Formula, Symmetry, System, Method, Remark, Result
Ba₃FeO₄, "R3̄c, #167", -, r²SCAN+U, -, compression modulus 76 GPa
Rh₂InSi₂, "I4/mmm, #139", -, r2SCAN, -, interband contribution to ε2 at 3 eV 13; interband contribution to ε2 at 5 eV 11
Ni₆Zn₂B, "Fm3̄m, #225", -, r2SCAN, -, compression modulus 197 GPa
LuOI, "P4/nmm, #129", CB electrons, HSE06+SOC, -, thermopower at 300 K for a doping level of 1e+18 cm⁻³ -664 μV/K; thermopower at 300 K for a doping level of 1e+19 cm⁻³ -466 μV/K; thermopower at 300 K for a doping level of 1e+20 cm⁻³ -267 μV/K; thermopower at 300 K for a doping level of 1e+21 cm⁻³ -72 μV/K
Hf₄CP₂N, "P3̄m1, #164", -, r2SCAN, "metallic, and in good metals electrons carry most of the heat", "Pugh ratio (K/G) 1.43; longitudinal elastic wave velocity (vl) 5.82 km/s; transverse speed of sound 3.50 km/s; average sound speed v_avg 3.87 km/s; θ_Debye 468 K; κph,min 1.2 W m-1 K-1"
Fm-3m K2Te(111) on F-43m AlP(110), -, -, r²SCAN+rVV10 with HSE06 band edges, -, valence band discontinuity ΔEv (positive if higher in K₂Te) 1.72 eV; conduction band discontinuity ΔEc (positive if higher in K₂Te) 2.24 eV
TiTa2W3, P4/mmm, -, r2SCAN, -, interband contribution to ε2 at 0.5 eV 61; interband contribution to ε2 at 0.75 eV 24; interband contribution to ε2 at 1 eV 19; interband contribution to ε2 at 1.25 eV 16; interband contribution to ε2 at 1.5 eV 18; interband contribution to ε2 at 2 eV 13
C₅H₅BrClN, "Pca2₁, #29", -, r²SCAN+rVV10, -, electron band mass 5.80 m_0
Ca5Al2Si2N8, Pbcn, -, r2SCAN, -, wavenumber of the most intense infrared band 850 cm⁻¹; band strength A of the most intense IR absorption 1852 km/mol; sum of infrared (IR) band intensities 18229 km/mol; highest polar longitudinal optical phonon frequency 992 cm⁻¹
R3̄m GST124 (0001) with a P3̄m1 Sb₂Te (0001) overlayer, -, -, r²SCAN+rVV10, this method failed a lab check: work of separation, work of interfacial separation 0.39 J/m^2
MgZrTiO5, Cmc21, -, HSE06, -, Zr–neighbour distance averaged over the 6 closest atoms 2.088 Å
PbCeV₂O₈, "I4̄m2, #119", -, r²SCAN shifted to the HSE06 gap, -, long-wavelength index of refraction 2.37; high-frequency dielectric constant 5.61; refractive index n (λ = 589 nm) 2.83; static electronic birefringence 0.173; optical anisotropy Δn (589 nm) 0.185; optical absorption edge at 1 μm⁻¹ (direct transitions only) 1.86 eV
Co3CdN, Pm-3m, -, PET-OMat-S (machine-learned potential), -, lowest zone-centre optic mode frequency (negative when imaginary) 147.8 cm⁻¹
SrLa₂Ta₂N₆, "I4/mmm, #139", -, GW (G0W0@r²SCAN), -, Z factor at the valence band edge 0.74; QP weight at the CBM 0.79
Si₃As₄, "P4̄3m, #215", for T = 600 K, r2SCAN, -, upper cut-off frequency enclosing 50% of the integrated spectral thermal conductivity κ(ω) for 100 nm grains 81 cm⁻¹; upper cut-off frequency enclosing 90% of the integrated spectral thermal conductivity κ(ω) for 100 nm grains 166 cm⁻¹
NiAl2O4, Imma, -, r²SCAN+U+rVV10, -, compression modulus 230 GPa
HfFe₄Al₈, "I4/mmm, #139", at p = 7.5 GPa, PBEsol, -, calculated band gap Eg 0.00 eV
TiAuAl, "F4̄3m, #216", for T = 300 K, r2SCAN, -, median phonon mean free path for heat conduction 150 nm; median velocity of the phonons responsible for heat conduction 2.5 km/s; median phonon scattering time for heat-carrying modes 56 ps
BaNiAs2, Fmm2, -, r2SCAN, -, unscreened Drude plasma frequency ħω_p 3.27 eV; smallest principal value of unscreened ħω_p 0.88 eV; energy of the lowest plasmon mode 12.67 eV; fraction of incident sunlight absorbed by an opaque specimen 56 %; visible light transmittance of a 10 nm film 49 %; width of the hyperbolic region 0.60 eV
Hf₃FeCu, "Fmmm, #69", -, r2SCAN, -, N(E) within ~0.2 eV of EF 0.831 states/eV per atom
Au₂ZnSn, "P2₁/m, #11", -, r2SCAN, -, unscreened Drude plasma frequency ħω_p 7.53 eV; smallest principal value of unscreened ħω_p 6.82 eV; energy of the lowest plasmon mode 10.56 eV; negative of the ratio of the real to the imaginary part of the permittivity at 633 nm 1.6; fraction of incident sunlight absorbed by an opaque specimen 18 %; visible light transmittance of a 10 nm film 21 %
CuGa2AlO5, P3m1, -, MACE-MPA-0 (machine-learned potential), doubtful: it includes the strain energy of another functional's geometry, formation enthalpy -1.80 eV/atom
HfOsWSe₆, "P1, #1", -, HSE06+D3, -, net magnetization 0.00 μB per atom
RbHgPdBr₅, "C2/c, #15", -, r²SCAN+rVV10, -, electron occupation of the 4p subshell per bromine atom 5.5; barycentre of the filled part of the Br 4p band referenced to the valence band edge Ev -2.08 eV
NaNd₄N₂I₇, "Pna2₁, #33", -, r²SCAN+rVV10, -, energy separation ΔE to the next valence band 0.00 eV
Mg₂ZnNiO₄, "P2/m, #10", -, r²SCAN+U, -, bandgap pressure coefficient αP 36.6 meV/GPa; calculated volume deformation potential of the band gap aV -6.73 eV; calculated change in the smallest direct energy gap per unit volumetric strain -7.00 eV; logarithmic volume derivative of the magnetic moment -0.01; bulk modulus B 184 GPa
P4̄m2 Ga₂AsP (100) [zincblende (110)] with a P6₃mc aluminum nitride (112̄0) overlayer, -, -, r²SCAN+rVV10, -, work of interfacial separation 1.16 J/m^2; minimum interfacial distance 1.85 Å; interface dipole potential -0.620 eV
NaLuS₂, "R3̄m, #166", sulfur self-interstitial, r²SCAN with HSE06 band edges, -, charge-state transition level (2+/+) referenced to the VBM 0.15 eV; charge-state transition level (2+/+) under the CBM 3.13 eV; charge-state transition level (+/0) referenced to the VBM 0.50 eV; charge-state transition level (+/0) under the CBM 2.78 eV; charge-state transition level (0/2−) referenced to the VBM 3.11 eV; charge-state transition level (0/2−) under the CBM 0.17 eV
EuMgCdTl, F-43m, -, r2SCAN, -, electron occupation of the 5d subshell per europium atom 2.3; centroid of the occupied Eu 5d PDOS (EF = 0) -2.48 eV; electron occupation of the 4f subshell per europium atom 6.9; centroid of the occupied Eu 4f PDOS (EF = 0) -0.52 eV; electron occupation of the 4d subshell per cadmium atom 9.9; centroid of the occupied Cd 4d PDOS (EF = 0) -9.22 eV
YAgTeSe, "P2₁, #4", -, r²SCAN+rVV10, -, main component Vzz of the EFG tensor at Se 9.63 ×10²¹ V/m²; Se-site field-gradient asymmetry parameter 0.60
ZrIr₂Pd₂, "Cmmm, #65", -, r2SCAN, -, net magnetization 0.00 μB per atom
Hf₇SnO, "P3m1, #156", -, r2SCAN, -, volume 19.8 Å³/atom